- Pm-3m LaAlO3(100) on C2/c BiVO4(010): r2SCAN+rVV10 interfacial work of separation 1.66 J/m2, d_min (film–substrate) 2.10 Å, interface dipole -1.42 eV
- Ag2BiGaO4 (P-3m1): DFT (PBEsol) atomic volume 14.6 Å³ per atom
- NaLaNb2O7 (I-4m2): DFT (r2SCAN) bulk modulus B 88 GPa
- Sr2Cu5Ge3 (Ibam): DFT (r2SCAN) width of the hyperbolic frequency range 0.00 eV, mean ε2 over 800–2500 nm (interband only, no Drude term) 42
- GeAs4Se8 (F-43m): HSE06, with r2SCAN's spin-orbit correction calculated cell absorber Eg 0.86 eV
- Ba3Sr4O7 (Immm), point defect Ne_Sr: the study of a defect in DD-RSH-CAM (with r2SCAN's lattice and size correction) acceptor charge transition level (CTL) of the defect above EV in DD-RSH-CAM 1.34 eV, deepest defect level from the nearest band edge (DD-RSH-CAM) 1.70 eV
- Na2MgGeSe4 (I-42m): r2SCAN shifted to the HSE06 gap calculated E_onset − Eg 0.83 eV, direct optical absorption onset E_onset at 10 μm⁻¹ 3.55 eV, direct absorption coefficient at 589 nm 0.00 per μm, ideal PCE at 0.5 μm absorber thickness (direct transitions only) 2.1 %
- diamond-cubic Si, interstitial Ta diffusion, q = 0, unpaired electrons: 1: RPA+ on r2SCAN's orbitals (remark: If the spin changes on the way, to 3 unpaired electrons, the barrier in r2SCAN could be as low as 2.43 eV; If the spin changes on the way, to 3 unpaired electrons, the barrier in HSE06 could be as low as 2.36 eV; r2SCAN's gap at that k-point is only 0.42 eV in one structure, and the RPA is unsure at small gaps; r2SCAN's own value at that k-point differs by 0.48 eV from that with the cell's usual sampling, so the defect's levels disperse or its state differs) ΔEm for three-dimensional migration 2.68 eV
- alpha-Al2O3 (R-3c), interstitial N: r2SCAN with HSE06 band edges (remark: further charges may be stable) 0–0 transition energy for electron capture starting from charge state 0 4.14 eV, lattice reorganization energy λ (e⁻ capture, initial q = 0) 1.85 eV, average phonon energy for electron capture in charge state 0 85 meV, lower-bound Huang-Rhys factor for capture of an electron by the defect with charge 0 21.7, classical barrier height Eb for radiationless electron capture at defect charge 0 0.71 eV, PL band maximum ħω_max for radiative capture of a CBM electron in charge state 0 2.29 eV
- BTeF (Amm2): PBEsol+D3(BJ) (remark: doubtful: it relaxed to a cell whose proportions differ from the given one's by over 8%) hole eff. mass (directional harmonic avg.) 0.455 mₑ, arithmetic mean of the Voigt and Reuss shear moduli 8.08 GPa, isotropic Young's modulus in the Voigt–Reuss–Hill (VRH) scheme 20.75 GPa, Poisson's ratio (Hill) 0.284
- SrMgAl (Imma): DFT (r2SCAN) L* value 83, a* 1, CIE b* 7, chroma (C*ab) 7
- Hf2Rh (I4/mmm): DFT (r2SCAN) wavelength of the reflectance dip 420 nm, reflectance at the local minimum of the reflection spectrum 47 %
- K2MnF4 (I4/mmm): r2SCAN with spin–orbit coupling magneto-crystalline anisotropy energy density K_MCA 0.054 MJ/m³, MAE 0.039 meV per magnetic atom
- MnRh6Cu (P4/mmm): DFT (r2SCAN) Mn 3d partial density of states at the Fermi level per eV per Mn atom 0.71, Rh 4d partial density of states at the Fermi level per eV per Rh atom 1.48, Cu 3d partial density of states at the Fermi level per eV per Cu atom 0.47
- a-Si0.6Na0.22Sr0.11Y0.07O1.52: r2SCAN+rVV10 (remark: a learned potential made the glass) mass density (ρ) 2.838 g/cc, modulus of elasticity in tension 58.710 GPa, avg. CN of cations 4.746, mean bond length ⟨d⟩ 2.036 Å, ΔEf -2.989 eV per atom
- LaMg2Zn2Ga2 (R-3m): DFT (r2SCAN) ΔEf -0.42 eV per atom
- Mg2Ni5GaB2 (P4/mbm): DFT (r2SCAN) L* value 78, a* 0.00, CIE b* 7, chroma (C*ab) 7
- Mo2Ru3Si3Ge2 (P2/m): HISS D(E) averaged from about 0.4 eV below to about 0.4 eV above EF 0.449 states/eV per atom
- Cs2LiVI6 (P-3m1), +2% uniaxial strain along [0001]: PBEsol+DMFT largest lasting magnetic moment of any d shell in the paramagnetic regime 2.173 μ_B, maximum equal-time d-shell moment 2.428 μ_B
- Ag3Te2 (P-421m): HSE12 D(E) averaged from about 0.2 eV below to about 0.2 eV above EF 0.647 states/eV per atom
- Bi15Po2O16Cl15 (P4mm): r2SCAN+D3 energy of exfoliation 26.6 meV/Å²
- MgPt7 (Fm-3m): r2SCAN+rVV10 bulk modulus B 252 GPa
- CsBeBr3 (Cmc21): EV93 me* 0.40 mₑ
- NiPdCuSn (F-43m): DFT (r2SCAN) Ni 3d partial density of states at the Fermi level per eV per Ni atom 0.67, Pd 4d partial density of states at the Fermi level per eV per Pd atom 0.24, Cu 3d partial density of states at the Fermi level per eV per Cu atom 0.12, Sn 5s partial density of states at the Fermi level per eV per Sn atom 0.061, Sn 5p partial density of states at the Fermi level per eV per Sn atom 0.43